PBEsol+U run on NbVO4 in I41md finished: highest infrared-active longitudinal optical mode frequency = 749 cm⁻¹
hybrid DFT (HSE06) run on monoclinic TiS3 in P2_1/m, Fe replacing Ti, substituted fraction x = 1/8 (remark: doubtful: it includes the strain energy of another functional's geometry) finished: substitution energy = 5.09 eV
DFT (r2SCAN) run on Ni2InGa5 in Immm finished: resistivity × MFP, worst axis = 22.1 ×10⁻¹⁶ Ω m²
HSE06 with spin–orbit coupling run on TiSnO4 in I-4m2, holes finished: Seebeck coefficient (1e+18 cm⁻³ doping, 900 K) = 850 uV/K, Seebeck coefficient (1e+19 cm⁻³ doping, 900 K) = 651 uV/K, Seebeck coefficient (1e+20 cm⁻³ doping, 900 K) = 453 uV/K, Seebeck coefficient (1e+21 cm⁻³ doping, 900 K) = 256 uV/K
r2SCAN+rVV10 run on rhombohedral SbAsTe3 in R3c, non-spin-polarized finished: enthalpy of formation = -0.04 eV per atom
DFT (r2SCAN) run on orthorhombic SrNiAl2 in Cmcm finished: bulk modulus B = 60 GPa
hybrid DFT (HSE06) run on monoclinic Ta3Se4 in C2/m finished: theoretical E_gap = 0.00 eV
DFT (r2SCAN) run on trigonal Sn4Ge7Pb in P3m1 finished: elastic tensor component C33 = 122.2 GPa, elastic tensor component C44 = 27.77 GPa, Poisson's ratio (Voigt–Reuss–Hill average) = 0.242, polycrystalline longitudinal elastic wave velocity v_l = 4.080 km/s, shear sound speed (polycrystalline) = 2.381 km/s, Debye characteristic temperature from elastic data = 257.9 K
DFT (r2SCAN) run on BaMg5As4 in P-3m1 finished: specific heat at constant volume at 298 K = 0.417 J/(g K)
DFT (r2SCAN) run on Sc3Mn2IrSnGe2 in Amm2, +3% uniaxial strain along [010] finished: theoretical E_gap = 0.00 eV
DFT (r2SCAN) run on SmPdPb in P-62m finished: bulk modulus B = 90 GPa
r2SCAN with HSE06 band edges run on orthorhombic Mo2O4(P2O7) in Pnma, F replacing O, 4c (0.05, 0.25, 0.08) finished: PL FWHM (300 K, hole capture, initial charge 0) = 0.75 eV